{"formula": "triclinic Mo₂Cu₃O₉", "sg": "P-1", "case": "(010)-oriented surface, terminated by O over O and Mo", "xc": "r2SCAN meta-GGA", "Δz of surface O (positive away from the slab center) [Å]": -0.04}
{"formula": "monoclinic CrSr₂O₅", "sg": "C2/m", "xc": "r2SCAN + spin-orbit coupling", "remark": "The undoped crystal's own electrons and holes change the coefficient by 10 μV/K or more up to 10¹⁹ per cm³ at 900 K, and the second set's often at heavier doping and lower temperature too. Those values hang on the gap, and on giving electrons and holes the same relaxation time. r2SCAN usually makes a gap too narrow. HSE06 gives these bands a gap of 2.13 eV", "relaxation-time-normalized electrical conductivity of the undoped crystal along its most conductive axis at 600 K [×10¹⁸ per Ω m s]": 0.0012, "relaxation-time-normalized electrical conductivity of the undoped crystal along its most conductive axis at 900 K [×10¹⁸ per Ω m s]": 0.063, "undoped electrical conductivity over relaxation time along the second principal axis at 600 K [×10¹⁸ per Ω m s]": 0.00014, "undoped electrical conductivity over relaxation time along the second principal axis at 900 K [×10¹⁸ per Ω m s]": 0.0052, "σ3/τ (undoped, 600 K) [×10¹⁸ per Ω m s]": 4e-05, "σ3/τ (undoped, 900 K) [×10¹⁸ per Ω m s]": 0.0014}
{"formula": "monoclinic MnYSi₂", "sg": "P2₁/m", "xc": "r2SCAN meta-GGA", "(ρλ)_max (worst transport axis) [×10⁻¹⁶ Ω m²]": 35.2}
{"formula": "Sr2CuFeO6", "sg": "P4/mmm", "xc": "r2SCAN+U", "mean Bader basin volume V_Bader of Sr [Å³]": 15.0, "mean Bader basin volume V_Bader of Cu [Å³]": 7.1, "mean Bader basin volume V_Bader of Fe [Å³]": 6.5, "mean Bader basin volume V_Bader of O [Å³]": 11.6}
{"formula": "tetragonal InBa₃Se₄Br", "sg": "I4/mcm", "xc": "r2SCAN+rVV10 shifted to the HSE06 gap", "static index of refraction (electronic only)": 2.30, "electronic part of the relative permittivity (εel)": 5.30, "RI at 589 nm": 2.42, "long-wavelength refractive-index anisotropy": 0.052, "birefringence at a wavelength of 589 nm": 0.070, "νd": 14}
{"formula": "MgGeF6", "sg": "R-3", "case": "(01-12) surface, ending in F over 2 F", "xc": "r2SCAN meta-GGA", "surface energy σ [J/m²]": 0.47}
{"formula": "hexagonal Cu₄Zr₃Ge₂", "sg": "P-62m", "case": "(20-21)-oriented surface", "xc": "r2SCAN meta-GGA", "work function Φ [eV]": 4.01}
{"formula": "melt-quenched amorphous Ga₀.₄O₀.₆", "case": "interstitial K atom, mean over sites, Fermi level at the valence band's top, against bcc K", "xc": "r2SCAN meta-GGA", "remark": "the same calculation in HSE06 failed its lab check; a learned potential made the glass; only 1 of 6 sites gave a value", "ΔEf (charge state 0) [eV]": 1.99}